- Bi4MnTe7 in C2/m: r²SCAN+rVV10 bulk modulus K 32 GPa
- Mg3In2Se6 in P-3m1: DFT-r2SCAN bulk modulus K 28 GPa
- Cu4Hf3Ge2 in P-62m: DFT-r2SCAN bulk modulus K 155 GPa
- Co2YB2 in I4/mmm: DFT-r2SCAN bulk modulus K 155 GPa